Within r2SCAN, the (110) surface of tetragonal GaCr₃N (space group P-4m2) (outermost layer CrGaN, subsurface 2 Cr) is found to have an electron work function of 4.27 eV.

The (100) surface of cubic AlMn₄Zr (space group F-43m) (outermost layer 2 Mn, subsurface Al) was studied in r2SCAN, where its electron work function equals 3.54 eV.

Within r2SCAN, the (11-20) surface of Sr4BiO6 (space group R-3c) (ending in half a plane of Sr2Bi2 over 2 O) is found to have an electron work function of 2.36 eV.

Measurements on TaN (phase not stated) find a work function of 4.3 eV (film, approximate, gate metal). Within r2SCAN, the (10-10) surface of theta-TaN (outermost layer Ta, subsurface N) is found to have an electron work function of 5.55 eV.

When HfSi2 (Cmcm) is measured, the work function is 4.51 eV (298 K). Within r2SCAN, the (001) surface of orthorhombic HfSi₂ (space group Fddd) is found to have an electron work function of 3.44 eV.

Within r2SCAN+D3(BJ)-ATM, the (100) surface of orthorhombic RuHfSi (space group Pnma) (t_film = 15.9 Å) is found to have an electron work function of 4.75 eV.

The (110) surface of tetragonal Pd₂RhV₂ (space group I4/mmm) (t_film = 7.6 Å) was studied in vdW-DF2, where its electron work function equals 4.97 eV.

The (010) surface of orthorhombic Pd₃Ca₂ (space group Cmce) was studied in r2SCAN, where its electron work function equals 2.91 eV.

The (131) surface of orthorhombic SnNi₂Sc₂ (space group Cmmm) (without spin polarization) was studied in r2SCAN, where its electron work function equals 3.91 eV.

The (211) surface of A15 Nb3Si (space group Pm-3n) was studied in r2SCAN, where its electron work function equals 3.78 eV.

The (201) surface of monoclinic AlPtIrMn₂Si (space group P2₁/m) was studied in r2SCAN, where its electron work function equals 4.40 eV.

The (131) surface of monoclinic Nb₂TiC₃ (space group C2/m) (outermost layer Nb2TiC3, subsurface Nb2TiC3) was studied in r2SCAN, where its electron work function equals 3.62 eV.

Within r2SCAN, the (010) surface of CaCl2-type PtO₂ (outermost layer O, subsurface Pt) is found to have an electron work function of 6.88 eV.

Within r2SCAN+rVV10, the (100) surface of InTe5 (space group Cm) (ending in Te over In) is found to have an electron work function of 4.79 eV.

The (10-11) surface of rhombohedral AlZn₂RhY₄ (space group R-3m) (outermost layer Al, subsurface Y) was studied in r2SCAN, where its electron work function equals 3.73 eV.

The (061) surface of orthorhombic PdCo (space group Cmcm) was studied in r2SCAN, where its electron work function equals 4.62 eV.

Within r2SCAN, the (10-11) surface of hexagonal IrTa₃Zr₂ (space group P6₃/mmc) (outermost layer Ir, subsurface Ta) is found to have an electron work function of 3.71 eV.

Within r2SCAN, the (010) surface of Ag5Cu4 (space group Fmmm) (6.1 Å film) is found to have an electron work function of 4.38 eV.

Within r2SCAN, the (101) surface of tetragonal RhAsO₄ (space group I4₁md) (outermost layer a half layer of As, subsurface O) is found to have an electron work function of 6.26 eV.

The (10-14) surface of rhombohedral FeMn₃Y₂ (space group R-3m) was studied in r2SCAN, where its electron work function equals 3.64 eV.

Within LDA, the (11-20) surface of hexagonal AlCuTi (space group P-6m2) (t_film = 4.2 Å) is found to have an electron work function of 4.55 eV.

Within r2SCAN, the (213) surface of tetragonal Ga₂FeMn (space group I4/mmm) is found to have an electron work function of 4.36 eV.

Within r2SCAN, the (101) surface of orthorhombic GaCu₂Ca₂ (space group Immm) (outermost layer a half layer of Cu, subsurface Ca) is found to have an electron work function of 3.33 eV.

Within PBEsol+D3, the (100) surface of orthorhombic GaAu (space group Pnma) (t_film = 6.1 Å) is found to have an electron work function of 4.43 eV.